Within PBEsol+DMFT, B19′ PdTi is found to have an electronic specific-heat coefficient γ of 6.102 mJ/(mol K²). NiCoRuV (space group Pmmm) (lattice fixed to that of VRuCoPt) was studied in PBEsol+DMFT, where its electronic specific-heat coefficient γ equals 21.476 mJ/(mol K²). Within PBEsol+DMFT, Ni12In2AlGa (space group I4/mmm) (-1.6% biaxial strain in the (001) plane) is found to have an electronic specific-heat coefficient γ of 91.02 mJ/(mol K²). Within PBEsol+DMFT, Ti5ZrO8 (space group Cmmm) is found to have an electronic specific-heat coefficient γ of 13.36 mJ/(mol K²). Within PBEsol+DMFT, CoCa4 (space group Pm-3m) is found to have an electronic specific-heat coefficient γ of 15.450 mJ/(mol K²). Within PBEsol+DMFT, TaNiGa (space group I4mm) is found to have an electronic specific-heat coefficient γ of 3.948 mJ/(mol K²). Within PBEsol+DMFT, Mo2La2C3 (space group C2/m) is found to have an electronic specific-heat coefficient γ of 4.907 mJ/(mol K²). Within PBEsol+DMFT, CuCo3 (space group Pmmn) is found to have an electronic specific-heat coefficient γ of 100.80 mJ/(mol K²). RuV7 (space group I4/mmm) (uniaxial strain ∥ [001]: -1.5%) was studied in PBEsol+DMFT, where its electronic specific-heat coefficient γ equals 25.440 mJ/(mol K²). Within PBEsol+DMFT, Sn4VSe10 (space group P-3m1) is found to have an electronic specific-heat coefficient γ of 71.55 mJ/(mol K²). Within PBEsol+DMFT, L21 SnCuNi2 (uniaxial strain ∥ [110]: +2%) is found to have an electronic specific-heat coefficient γ of 6.000 mJ/(mol K²). Co3Si (space group P63/mmc) was studied in PBEsol+DMFT, where its electronic specific-heat coefficient γ equals 22.700 mJ/(mol K²). KCaNb2O6 (space group Cmmm) was studied in PBEsol+DMFT, where its electronic specific-heat coefficient γ equals 6.28 mJ/(mol K²). CdFe2Ti (space group P4/mmm) was studied in PBEsol+DMFT, where its electronic specific-heat coefficient γ equals 62.16 mJ/(mol K²). PdPtTa2 (space group Amm2) (lattice fixed to that of Zr2PtPd) was studied in PBEsol+DMFT, where its electronic specific-heat coefficient γ equals 12.664 mJ/(mol K²). Within PBEsol+DMFT, HfFeAs (space group P-62m) (on the lattice of NbFeAs) is found to have an electronic specific-heat coefficient γ of 10.977 mJ/(mol K²). Within PBEsol+DMFT, NiN (space group F-43m) (lattice fixed to that of MnN) is found to have an electronic specific-heat coefficient γ of 4.980 mJ/(mol K²). Within PBEsol+DMFT, Fe3C (space group P6322) is found to have an electronic specific-heat coefficient γ of 46.20 mJ/(mol K²). Measurements on Fe3C (Pnma) find a Sommerfeld coefficient of 6.24 mJ/(mol K²). Within PBEsol+DMFT, MoVTi2S8 (space group Pmm2) is found to have an electronic specific-heat coefficient γ of 7.33 mJ/(mol K²). Ni2Pt5Co2Ru (space group P2/m) was studied in PBEsol+DMFT, where its electronic specific-heat coefficient γ equals 119.5 mJ/(mol K²). Ni2CoSe4 (space group C2/m) (biaxially strained by +0.5% in the (010) plane) was studied in PBEsol+DMFT, where its electronic specific-heat coefficient γ equals 13.538 mJ/(mol K²). Ti2Ge (space group P4/nmm) was studied in PBEsol+DMFT, where its electronic specific-heat coefficient γ equals 7.656 mJ/(mol K²). CrMoW2N4 (space group P-62m) was studied in PBEsol+DMFT, where its electronic specific-heat coefficient γ equals 13.960 mJ/(mol K²). Within PBEsol+DMFT, CoSrGe2 (space group R-3m) is found to have an electronic specific-heat coefficient γ of 10.640 mJ/(mol K²). Pt2Co (space group Immm) was studied in PBEsol+DMFT, where its electronic specific-heat coefficient γ equals 45.12 mJ/(mol K²). AlAuTi (space group Cmcm) was studied in PBEsol+DMFT, where its electronic specific-heat coefficient γ equals 12.897 mJ/(mol K²). Within PBEsol+DMFT, Sc6CoSe2 (space group P-62m) is found to have an electronic specific-heat coefficient γ of 32.787 mJ/(mol K²). LaMn2B2 (space group Fmmm) was studied in PBEsol+DMFT, where its electronic specific-heat coefficient γ equals 24.905 mJ/(mol K²). Co3PdNi4 (space group C2/m) (-1% biaxial strain in the (100) plane) was studied in PBEsol+DMFT, where its electronic specific-heat coefficient γ equals 172.80 mJ/(mol K²). Within PBEsol+DMFT, InNi2Ti (space group P4/mmm) is found to have an electronic specific-heat coefficient γ of 6.272 mJ/(mol K²). Within PBEsol+DMFT, CuAgPdS4 (space group Imma) (at 1.5 gigapascals) is found to have an electronic specific-heat coefficient γ of 5.845 mJ/(mol K²). Within PBEsol+DMFT, Co5Fe2 (space group C2/m) is found to have an electronic specific-heat coefficient γ of 73.22 mJ/(mol K²).